* PbHgSe2 (space group Amm2), at 2 GPa: r2SCAN+rVV10 lattice parameter along the a axis 4.334 Å, unit cell dimension b 3.964 Å, length of lattice vector c 11.69 Å, mass per unit volume 9.353 g cm⁻³, mean nearest-neighbor separation 2.822 Å, shortest bond length from Se to its first coordination sphere 2.702 Å
* Zr5GaSn3 (space group P6_3/mcm): r²SCAN modulus of rigidity (G) 75 GPa, Young's modulus (Y) 186 GPa
* LiCN (space group Pnma): r²SCAN ⟨q_Bader⟩(Li) 0.90 e, ⟨q_Bader⟩(C) 0.78 e, ⟨q_Bader⟩(N) -1.68 e
* RhAl2Si (space group P6_3/mmc): r²SCAN atomic volume 14.7 Å³/atom
* InPuF6 (space group Fm-3m): r²SCAN distance between the nearest indium and fluorine atoms 2.08 Å, distance between the nearest plutonium and fluorine atoms 2.29 Å
* VPt2Ag (space group P4/mmm): r²SCAN (remark: without LO-TO splitting) highest optical phonon frequency at Γ 293 cm^-1
* MgGaAlGe (space group Pm): r²SCAN Drude plasma energy ħΩ_p 6.83 eV, root-mean-square Fermi velocity 10.9 ×10⁵ m/s, ρλ 12.3 ×10⁻¹⁶ Ω m², minimum unscreened plasma frequency 4.55 eV, maximum Drude plasma frequency 9.34 eV, product of bulk resistivity and mean free path (ρ0λ) along the optimal axis 7.44 ×10⁻¹⁶ Ω m²
* Ba2YFeO6 (space group Fm-3m): r2SCAN+U E_form -2.71 eV per atom
* Al2WO6 (space group P4_2/mnm): HSE06 calculated Eg 3.05 eV
* Fe4CoAl (space group P4/mmm): r²SCAN maximum local magnetic moment 2.91 μB, magnetisation μ0M 1.97 T, magnitude of the spin polarization at the Fermi level 47 %, E(lowest non-FM order) − E(FM) 5 meV per magnetic atom
* ScZr4Pt5Sn5 (space group R3m): r²SCAN Sc 3d orbital occupancy per atom 1.7, occupied Sc 3d band centre relative to EF -1.85 eV, Zr 4d orbital occupancy per atom 2.9, occupied Zr 4d band centre relative to EF -2.17 eV, Pt 5d orbital occupancy per atom 8.9, occupied Pt 5d band centre relative to EF -3.70 eV
* ordered Sn3.5Si0.5Pb3 (space group R3m): r²SCAN atomic volume 36.9 Å³/atom
* TeSe2 (space group C2), +1.6% uniaxial strain along [010]: LDA (VWN) calculated direct band gap 1.008 eV
* TiCoPdGa (space group F-43m), Hg substituting for Ga, 1 in 8: r2SCAN-L density of states N(E) averaged over approximately EF ± 0.4 eV 0.543 states/eV per atom, electron spin polarization in an energy window around EF 7.51 %, largest on-site spin moment 1.358 μB
* Cs2NaVF6 (space group R-3m), neutral Va_F center (site 1 of 2), 40-atom cell: LC-ωPBE calculated E_LUMO − E_HOMO 5.412 eV, total magnetization of the cell 9 μB, largest on-site spin moment 2.216 μB
* Ca2La2MgTi3O12 (space group P21/c): r²SCAN La quadrupolar coupling magnitude 55.5 MHz, highest-frequency La NQR line 10.8 MHz, EFG tensor eigenvalue Vzz for Mg 2.70 ×10²¹ V/m², EFG asymmetry parameter η at the Mg site 0.10, Mg quadrupolar coupling magnitude 13.0 MHz, highest-frequency Mg NQR line 3.89 MHz
* Y2RhGa2 (space group C2/m): r²SCAN EFG tensor eigenvalue Vzz for Rh -6.89 ×10²¹ V/m², EFG asymmetry parameter η at the Rh site 0.30
* C11H14BrNO3S (space group P-1): r2SCAN+rVV10 atomic volume 9.9 Å³/atom
* ordered Au2Si0.5Ge0.5O3 (space group P1): SCAN (remark: doubtful) harmonic average of the effective mass of holes over crystal directions 1.157 m0
* filled skutterudite EuFe4P12: r2SCAN+U mean combined spin moment of each Eu atom and the polarization it induces 6.68 μB, mean combined spin moment of each Fe atom and the polarization it induces 0.36 μB
* MgRuO4 (space group P2_1/c): r²SCAN elastic constant C44 130 GPa, elastic constant C55 88.0 GPa, elastic constant C66 130 GPa, elastic constant C15 18.0 GPa, elastic constant C25 -41.1 GPa, elastic constant C35 -0.9 GPa
* thortveitite-type Cd2V2O7: r²SCAN electron Fröhlich coupling constant 3.29, electron polaron binding energy Ep 191 meV, electron-polaron mass m_pol 3.5 m0, valence-band Fröhlich constant 4.28, binding energy of the hole polaron 255 meV, mean LO phonon frequency ωLO 56 meV
* ordered Ta0.25Nb0.75VAl (space group Pmm2), +0.5% biaxial strain in the (001) plane: r²SCAN density of states N(E) averaged over approximately EF ± 0.4 eV 0.816 states/eV per atom, total energy per atom referenced to zero strain 0.757 meV/atom, mean biaxial stress (tension positive) 1.543 GPa
* Fr2ZnF6 (space group Fm-3m): r²SCAN me* 21.00 m0
* Ba2Zn5Ge3 (space group Ibam): r²SCAN PDOS(EF) of barium 5d orbitals per eV per atom of Ba 0.36, PDOS(EF) of zinc 3d orbitals per eV per atom of Zn 0.009, PDOS(EF) of germanium 4s orbitals per eV per atom of Ge 0.031, PDOS(EF) of germanium 4p orbitals per eV per atom of Ge 0.38
* ordered Sc0.25Al0.75N (space group Amm2), start: r²SCAN, carriers: electrons: G0W0@r2SCAN electron effective mass m* from single-shot GW along the axis of smallest mass 0.52 m0, maximum eigenvalue of the G0W0 electron effective mass tensor 0.93 m0, assured G0W0 electron DOS effective mass 0.65 m0, n-type Fermi surface complexity factor Nv*K* from G0W0 1.1, assured G₀W₀ conduction-band complexity factor 1.1
* Sc12Cu6Sn (space group Im-3): r²SCAN N(EF) with SOC 0.88 per eV per atom
* BiFeO4 (space group I41/a): r2SCAN+U E_form -1.18 eV per atom
* HfSiGe2O8 (space group Pmmm): evGW0@r2SCAN calculated direct band gap 3.966 eV
* CaAg2CuF6 (space group P2_1/c): r2SCAN shifted to the HSE06 gap direct absorption onset at α = 1 μm⁻¹ 4.13 eV, calculated E_onset − Eg 0.16 eV, direct absorption onset at α = 10 μm⁻¹ 7.37 eV, direct optical absorption coefficient α at λ = 589 nm 0.00 per μm, ideal solar cell efficiency for a 0.5 μm thick absorber with direct absorption only 0.0 %
* Sr13Mn8O30 (space group P-1): r2SCAN+U energy above the convex hull 47 meV/atom, mass per unit volume 4.97 g cm⁻³
* Ho2ReO5 (space group I4/m): r²SCAN hole effective mass in the ab plane 11 m0, m*h,∥c 1.4 m0